DFT results

| Formula | Symmetry | System | Method | Result |
|---|---|---|---|---|
| F1 O3 P1 Sn1 | P21/c, #14 | - | r2SCAN+rVV10 shifted to the HSE06 gap | static refractive index n(0) 1.78; high-frequency dielectric constant 3.15; refractive index at 589 nm 1.81; birefringence in the long-wavelength limit 0.050; refractive-index anisotropy at 589 nm 0.058; Abbe value 34 |
| RuP3 | P-1 | - | r2SCAN meta-GGA | elastic stiffness C24 -19.0 GPa; elastic stiffness C25 -3.7 GPa; elastic stiffness C26 47.1 GPa; elastic stiffness C34 -4.4 GPa; elastic stiffness C35 23.8 GPa; elastic stiffness C36 2.0 GPa |
| Ca2 Ga1 Mo1 O6 | P21/c, #14 | - | r2SCAN+U and HSE06 | static dielectric constant 27.9 |
| N3 Sc1 Ti2 | Immm, #71 | - | r2SCAN meta-GGA | heat of formation -2.01 eV per atom |
| ordered AgGaTe0.5S1.5 | C2, #5 | - | r2SCAN meta-GGA | number of 4d electrons per silver atom in filled states 9.9; normalized first moment of the occupied Ag 4d projected density of states about the VBM -3.16 eV; number of 4s electrons per gallium atom in filled states 1.0; normalized first moment of the occupied Ga 4s projected density of states about the VBM -7.76 eV; number of 4p electrons per gallium atom in filled states 1.7; number of 5s electrons per tellurium atom in filled states 1.7 |
| AgHg2InS4 | Cm | - | r2SCAN+rVV10 | bulk elastic modulus 56 GPa |
| K3NaZn2F8 | P-3m1 | - | r2SCAN shifted to the HSE06 gap | direct optical absorption onset E_onset at 1 μm⁻¹ 7.12 eV; calculated absorption onset relative to the band gap 0.03 eV; direct optical absorption onset E_onset at 10 μm⁻¹ 8.68 eV; α at 589 nm (direct transitions only) 0.00 per μm; ideal solar conversion efficiency of a 0.5 micron thick PV cell without phonon-assisted absorption 0.0 % |
| Bi2 Pd9 Y1 | P4/mmm, #123 | - | r2SCAN meta-GGA | calculated energy band gap 0.00 eV |
| Ag1 Bi3 S6 | P-1, #2 | - | DFT (PBEsol) | softest optical mode frequency at q = 0 (negative if unstable) 30.04 cm^-1 |
| ordered BiOI0.75Cl0.25 | Amm2, #38 | - | r2SCAN+rVV10 | ⟨q_Bader⟩(Bi) 1.82 e; ⟨q_Bader⟩(O) -1.24 e; ⟨q_Bader⟩(I) -0.53 e; ⟨q_Bader⟩(Cl) -0.71 e |
| Ba1 Mg1 O6 Sr1 W1 | F-43m, #216 | external pressure of 5 GPa | HSE06 hybrid DFT | calculated energy band gap 4.40 eV |
| Be1 Te1 | P-3m1, #164 | - | r2SCAN+D3(BJ) | cell volume per atom 23.4 Å3/atom |
| Al1 Hf1 Ir1 Mg1 | F-43m, #216 | - | OFR2 | cell volume per atom 16.1 Å3/atom |
| Ca1 Cu2 Ga4 Y1 | Amm2, #38 | - | DFT (PBEsol) | cell volume per atom 17.3 Å3/atom |
| Ag1 Cr1 S4 Ti1 | P2/m, #10 | - | r2SCAN meta-GGA | magnon band width 21 meV; slowest spin-wave velocity vsw 1.7 km/s |
| Fe1 Rh1 Sn1 Ti1 | F-43m, #216 | - | r2SCAN meta-GGA | calculated Eg^SOC 0.00 eV |